Crystal  Symmetry  Functional  Result
rhombohedral CdZn₃S₃Se  R3m, no. 160  SevenNet-0 (machine-learned potential)  cell volume (hexagonal axes, 24 atoms) 440.2 Å³
orthorhombic Pt₂FeNi  Imm2, no. 44  DFT (PBEsol)  conventional cell volume 105.7 Å³; number of formula units Z 2
rhombohedral Co₃NiAl₄  R3, no. 146  PET-OMat-S (machine-learned potential)  volume of the unit cell (hexagonal axes, Z = 3) 291.8 Å³; volume per atom 12.16 Å³
rhombohedral ScTiN₂  R3̄m, no. 166  r2SCAN meta-GGA  cell volume V (hexagonal axes, Z = 3) 124.2 Å³
orthorhombic CdPbAs₂  Aem2, no. 39  DFT (PBEsol)  unit cell volume 948.0 Å³; number of atoms in the cell 32
tetragonal Sc₃Ga₂Ge₃  I4cm, no. 108  r2SCAN meta-GGA  cell volume V 582.7 Å³; number of atoms in the cell 32; volume per atom 18.21 Å³
monoclinic Si₄C₃Ge  Pm, no. 6  DFT (PBEsol)  unit cell volume (8 atoms) 99.83 Å³; volume per atom 12.48 Å³
Hf6Co2O  C2/m  r2SCAN meta-GGA  cell volume 308.9 Å³; number of atoms in the cell 18
hexagonal SrAuAs  P6₃/mmc, no. 194  DFT (PBEsol)  cell volume 144.3 Å³; number of formula units Z 2
monoclinic Mn  C2/m, no. 12  r2SCAN meta-GGA  conventional cell volume 88.20 Å³; number of atoms in the cell 6; volume per atom 14.70 Å³
orthorhombic MnAl₂O₄  Imma, no. 74  r²SCAN+U  unit cell volume (28 atoms) 276.1 Å³; volume per atom 9.860 Å³
V4Pd  Fmmm  PET-OMat-S (machine-learned potential)  volume of the unit cell 277.6 Å³; number of atoms in the cell 20
Li2PbGeS4  I-42m  DFT (PBEsol)  unit cell volume (Z = 2) 324.2 Å³; volume per atom 20.26 Å³
monoclinic Na₃SbF₆  C2/m, no. 12  r2SCAN meta-GGA  unit cell volume 605.6 Å³; number of formula units Z 4
hexagonal La₂Rh₇Ge₃  P6̄m2, no. 187  r2SCAN meta-GGA  cell volume V 210.2 Å³; number of atoms in the cell 12
WZ AlAs  -  DFT-LDA  cell volume V (Z = 2) 90.13 Å³